Calculated properties

Calculations on EuBi$_{2}$O$_{4}$I (P4/mmm) with DFT-PBE yield a volume of the conventional unit cell (8 atoms) of 155.1 Å³.
Calculations on BaGd$_{2}$PdO$_{5}$ (P4/mbm) with PBE+U yield a unit cell volume (Z = 2) of 263.5 Å³.
Calculations on Mg$_{2}$CdZnSe$_{4}$ (P4mm) with PBE+D2 yield a unit-cell volume (8 atoms) of 164.5 Å³.
With r2SCAN+U, we obtain for Bi$_{2}$NiFeO$_{6}$ (R3) a volume of the conventional unit cell (hexagonal axes) of 741.6 Å³, a number of formula units Z of 6 and a volume per atom of 12.36 Å³.
Calculations on TiOF$_{2}$ (Cmcm) with r2SCAN+rVV10 yield a unit-cell volume (Z = 4) of 184.0 Å³.
Calculations on NiPdF$_{4}$ (I$\bar{4}$m2) with r2SCAN+U yield a unit cell volume of 163.8 Å³, a number of formula units Z of 2 and a volume per atom of 13.65 Å³.
With DFT-PBEsol, we obtain for CsW$_{2}$S$_{6}$ (Fd$\bar{3}$m) a volume of the unit cell of 1942 Å³ and a number of atoms in the cell of 72.
Calculations on Y4InN3 (P63/mmc) with DFT-r2SCAN yield a conventional cell volume of 285.9 Å³ and a number of atoms in the cell of 16.
Calculations on 1T-PdSe$_{2}$ with optPBE-vdW yield a unit cell volume (3 atoms) of 62.72 Å³ and a volume per atom of 20.91 Å³.
With PBEsol+D3(BJ), we obtain for Zn$_{2}$SSe (R3m) a unit cell volume (hexagonal axes) of 241.5 Å³, a number of atoms in the cell of 12 and a volume per atom of 20.12 Å³.
Calculations on Ta$_{4}$Nb$_{3}$ (P6/mmm) with TM yield a unit cell volume of 127.9 Å³, a number of atoms in the cell of 7 and a volume per atom of 18.28 Å³.
Calculations on La4SnSe3 (I4/mmm) with rev-vdW-DF2 yield a unit-cell volume of 485.3 Å³ and a number of atoms in the cell of 16.